Within r2SCAN+rVV10, La$_{3}$BiS$_{2}$ [P-3m1] is found to have an average Bader volume per La atom of 23.6 Å3, an average Bader volume per Bi atom of 42.5 Å3 and an average Bader volume per S atom of 29.2 Å3.
Cu3SbS4 [P-43m] was studied in PET-MAD-S 1.6 (machine-learned potential), where its Voigt–Reuss–Hill shear modulus equals 11.64 GPa, its polycrystalline Young's modulus (Hill) equals 28.29 GPa, its C$_{11}$ equals 30.12 GPa, its C$_{12}$ equals 9.81 GPa, its C$_{44}$ equals 12.75 GPa and its ν$_{VRH}$ equals 0.216.
Within r2SCAN, 27R-SiC [R3m] is found to have a stiffness matrix element C$_{11}$ of 526 GPa, a stiffness matrix element C$_{12}$ of 110 GPa, a stiffness matrix element C$_{13}$ of 51.4 GPa, a stiffness matrix element C$_{33}$ of 576 GPa, a stiffness matrix element C$_{44}$ of 173 GPa and a stiffness matrix element C$_{14}$ of 6.0 GPa.
Pb$_{2}$Ta$_{2}$O$_{7}$ [P2/c] was studied in r2SCAN, where its atomic volume equals 14.4 Å³/atom.
InCmBr6 [C2] was studied in r2SCAN+rVV10, where its in-plane hole mass equals 4.6 mₑ, its m*$_{DOS}$,h equals 1.6 mₑ, its effective density of states at the valence band edge at 300 K equals 5.3e+19 cm^-3, its energy offset ΔE to the next same-spin valence band equals 0.07 eV and its energy separation between the spin-up and spin-down valence-band maxima equals 0.26 eV.
Within r2SCAN shifted to the HSE06 gap, cubic Rb2NaRhF6 [Fm-3m, cubic] is found to have a refractive index in the long-wavelength limit of 1.53, an optical dielectric constant of 2.36, a n(589 nm) of 1.55, a V$_{d}$ of 67, an energy at which direct absorption first reaches 1 per micrometre of 4.85 eV and a calculated absorption onset relative to the band gap of 0.36 eV.
Within BEEF-vdW, AlB2-type NbB$_{2}$ is found to have an atomic volume of 9.3 Å³/atom.
Within r2SCAN+U, Tb$_{2}$CuGe$_{4}$O$_{12}$ [P-1] (remark: 4f levels left out) is found to have an E above hull of 20 meV/atom, a crystal density of 5.68 g/cm³ and a total moment (4f moments not included) of 1 μB per formula unit.
Within r2SCAN+rVV10, NaUI$_{4}$ [C2/m] is found to have a zz component of the Na electric-field-gradient tensor in its principal axis system of 0.34 ×10²¹ V/m², an EFG asymmetry (Na) of 0.08, a modulus of the sodium nuclear quadrupole coupling e²Qq/h of 0.849 MHz and a maximum sodium nuclear quadrupole resonance (NQR) frequency of 0.425 MHz.
Within r2SCAN, amorphous Si$_{36}$Se$_{64}$ (at.%) (remark: a learned potential made the glass) is found to have a static dielectric constant ε$_{0}$ of 5.82.
BaAg$_{2}$Al [P6$_{3}$/mmc] was studied in r2SCAN, where its intensity reflection coefficient at 450 nm equals 50 %, its intensity reflection coefficient at 550 nm equals 67 %, its intensity reflection coefficient at 633 nm equals 70 % and its intensity reflection coefficient at 650 nm equals 68 %.
Within SevenNet-l3i5 (machine-learned potential), Sr$_{2}$Au$_{3}$AlPb$_{4}$ [P-4m2] is found to have a heat of formation of -0.36 eV/atom.
Within r2SCAN with HSE06 band edges, vanadium incorporated on the Cu sublattice in CuGa$_{2}$AsSe$_{2}$ [I-4m2] (at the allowed chemical potentials that minimize its formation energy) (remark: further charges may be stable) is found to have a formation energy (E$_{F}$ = E$_{g}$/2) of 1.12 eV.
Within BEEF-vdW, SrMg$_{2}$Au(110) [Cmcm] (16.4 Å thick film) (remark: doubtful) is found to have a density of states N(E) averaged over approximately E$_{F}$ ± 0.2 eV of 0.674 states/eV per atom.
SrPtSb [P-6m2] was studied in r2SCAN+rVV10, where its average Bader volume per Sr atom equals 19.2 Å3, its average Bader volume per Pt atom equals 30.5 Å3 and its average Bader volume per Sb atom equals 29.9 Å3.
Au$_{3}$SF$_{2}$ [Immm] (+1.6% strain applied along the [100] axis) was studied in r2SCAN+D3(BJ), where its density of states N(E) averaged over approximately E$_{F}$ ± 0.2 eV equals 0.220 states/eV per atom, its E(ε) − E(0) equals 0.856 meV/atom and its uniaxial stress σ (positive in tension) equals 1.084 GPa.